HSE06 + spin-orbit coupling run on ZrPbO₃ (P4mm), n-type carriers finished: highest power factor normalised by the relaxation time at 300 K = 2.5 ×10¹⁰ W/(m K² s), highest power factor normalised by the relaxation time at 600 K = 6.8 ×10¹⁰ W/(m K² s), highest power factor normalised by the relaxation time at 900 K = 12 ×10¹⁰ W/(m K² s)
r2SCAN meta-GGA run on Au₄NiMg₂ (I4/mmm) (remark: metallic, and in good metals electrons carry most of the heat) finished: κ_e (Wiedemann–Franz, 300 K) = 43 W/m-K, bulk modulus divided by modulus of rigidity = 2.88, longitudinal sound velocity v_L = 3.69 km s⁻¹, transverse sound velocity = 1.80 km s⁻¹, average sound velocity = 2.02 km s⁻¹, T_Debye = 233 K, κ_L,min = 0.61 W/m-K